First-principles data

Compound & Symmetry & Functional & Remark & Magnetic moment [μB per formula unit] \\
\hline
In4 Pt5 Sc2 & No. 156 & r²SCAN & - & 0.00 \\
As1 C1 Cr2 & No. 166 & r²SCAN & - & 0.00 \\
Ca1 F6 Th1 & No. 199 & r²SCAN & - & 0.00 \\
Co4 Fe1 Zr1 & No. 216 & LAK & - & 9.00 \\
Al4 La2 O15 Sr6 & No. 5 & HSE & - & 0.00 \\
Co6 Sb1 Y12 & No. 204 & r²SCAN & - & 1.12 \\
chalcopyrite GaAlAs₂ & - & r²SCAN+rVV10 & - & 0.00 \\
As7 Fe6 Ge1 Mn2 & No. 6 & r²SCAN & - & 0.00 \\
Y3S3Cl & Pm-3m & r²SCAN & - & 0.00 \\
L12 ScPt₃ & - & rVV10 & - & 0.00 \\
BaSmIr & P4/nmm & r²SCAN & 4f moments left out & 0.00 \\
Cr4Mn & C2/m & r²SCAN & - & 0.00 \\